DFT results

r2SCAN meta-GGA gives CuMgO2 (Cmme) a magnetic moment of 0.00 μB per formula unit.
r2SCAN meta-GGA predicts that NaHf3N4 (R-3m) has a total magnetic moment per formula unit of 0.00 μB.
DFT (PBEsol) gives BaFe2Si (P6_3/mmc) (remark: doubtful; another spin order may be lower) a magnetic moment of 1.46 μB per formula unit.
r2SCAN meta-GGA predicts that HfCu6Al6 (Immm) has a total spin moment per formula unit of 0.00 μB.
r2SCAN+U gives manganese(II) metasilicate clinopyroxene a total spin moment per formula unit of 0.00 μB.
HSE06 hybrid DFT gives Fe6Al2N (P4/mmm) (remark: another spin order may be lower) a total spin moment of 11.94 μB per formula unit.
MS-B86bl gives PrIrSi (P4/nmm) (remark: 4f moments left out) a net magnetic moment of 0.13 μB/formula unit.
r2SCAN+U predicts that Na2LiCoF6 (I4/m) has a net magnetic moment of 0.00 μB per formula unit.
r2SCAN+rVV10 gives aurous chloride (I4_1/amd) a magnetic moment of 0.00 μB per formula unit.
r2SCANh gives Ag2CdSnTe2Se2 (Fmm2) a net moment of 0.00 μB per formula unit.
r2SCAN meta-GGA gives Rb2AuNiF6 (Fm-3m) (remark: another spin order may be lower) a total spin moment of 1.0 μB/formula unit.
HSE06 hybrid DFT gives kesterite copper zinc tin selenide (I-4) a magnetic moment of 0.00 μB/formula unit.
r2SCAN meta-GGA predicts that KNa9In2O8 (Pnma) has a net magnetic moment per formula unit of 0.00 μB.
DFT-LDA predicts that Na3CrCl6 (P-31c) has a total magnetic moment of 3.0 μB/formula unit.
HSE06 hybrid DFT predicts that EuRhGa (P4/nmm) (remark: another spin order may be lower) has a total spin moment of 7.05 μB per formula unit.
r2SCAN meta-GGA predicts that YRuSi3 (I4mm) has a net moment per formula unit of 0.00 μB.